Calculated properties

cubic Au (gold) (Fm-3m) was studied in EAM (force field), where its unit-cell volume (4 atoms) equals 67.42 Å³ and its volume per atom equals 16.86 Å³.
Within r2SCAN, orthorhombic Al3Zr2 (Cmmm) is found to have a unit-cell volume (10 atoms) of 185.1 Å³.
Within LDA, rhombohedral Al2BiYO6 (R32) is found to have a unit-cell volume (hexagonal axes) of 304.5 Å³ and a number of atoms in the cell of 30.
Within PBE+D3(BJ), trigonal SnZrSe4 (P-3m1) is found to have a unit-cell volume of 150.1 Å³ and a number of atoms in the cell of 6.
rhombohedral CoFeSi4 (R-3m) was studied in PBE, where its unit-cell volume (hexagonal axes) equals 232.6 Å³ and its number of atoms in the cell equals 18.
Within r2SCAN, tetragonal ZrGe2O6 (P42/mnm) is found to have a unit-cell volume of 188.8 Å³ and a number of atoms in the cell of 18.
Co3N (P6322) was studied in r2SCAN (remark: doubtful), where its unit-cell volume (Z = 2) equals 76.13 Å³.
orthorhombic TaNb11 (Cmmm) was studied in HSE06, where its unit-cell volume (Z = 2) equals 428.4 Å³.